Calculations on TaNbCr4 (space group I-4m2) with MS-PBEl yield a cell volume V of 162.4 Å³ and a number of formula units Z of 2.
With r2SCAN meta-GGA, we obtain for Bi2O2S (space group Pnnm) a cell volume V of 180.5 Å³ and a number of formula units Z of 2.
With r2SCAN meta-GGA, we obtain for YScSi2O4N2 (space group Pbca) a cell volume V of 908.0 Å³, a number of atoms in the cell of 80 and a volume per atom of 11.35 Å³.
With r2SCAN meta-GGA, we obtain for rhombohedral Zr2VW (space group R-3m, No. 166) a cell volume V (hexagonal axes) of 226.8 Å³ and a number of atoms in the cell of 12.
Calculations on triclinic Hf2SiGeO8 (space group P-1, No. 2) with DFT-LDA yield a cell volume V of 122.3 Å³, a number of formula units Z of 1 and a volume per atom of 10.19 Å³.
With DFT (PBEsol), we obtain for orthorhombic CoNiB (space group Fmmm, No. 69) a cell volume V of 202.4 Å³ and a number of formula units Z of 8.
With r2SCAN meta-GGA, we obtain for triclinic CaLa2Y6 (space group P-1, No. 2) a cell volume V of 634.1 Å³, a number of formula units Z of 2 and a volume per atom of 35.23 Å³.
With r2SCAN meta-GGA, we obtain for ZrSi2 (space group P21/m) a cell volume V of 100.5 Å³ and a number of atoms in the cell of 6.
Calculations on monoclinic KNaAs2H4 (space group C2/c, No. 15) with r2SCAN+rVV10 yield a cell volume V of 579.5 Å³ and a number of formula units Z of 4.
With r2SCAN meta-GGA, we obtain for Y2ScGaN4 (space group R3m) a cell volume V (hexagonal axes) of 299.5 Å³ and a number of formula units Z of 3.
Calculations on tetragonal LaMn2Ge2 (space group I4/mmm, No. 139) with r2SCAN meta-GGA yield a cell volume V of 197.3 Å³ and a number of atoms in the cell of 10.
Calculations on triclinic ordered TiS0.5Se1.5 (space group P-1, No. 2) with r2SCAN+rVV10 yield a cell volume V (12 atoms) of 264.8 Å³.
With PBEsol+D3(BJ), we obtain for rhombohedral ordered Mg0.4Hg0.2Zn0.4Te (space group R3m, No. 160) a cell volume V (hexagonal axes) of 926.2 Å³ and a number of atoms in the cell of 30.
With r2SCAN meta-GGA, we obtain for V4ZnC2S (space group P-6m2) a cell volume V of 92.24 Å³ and a number of atoms in the cell of 8.
Calculations on tetragonal ordered Sc0.2Al0.8N (space group I-4m2, No. 119) with DFT-LDA yield a cell volume V (20 atoms) of 219.3 Å³.
Calculations on tetragonal PdAg2 (space group I4/mmm, No. 139) with DFT (PBEsol) yield a cell volume V (Z = 2) of 95.10 Å³.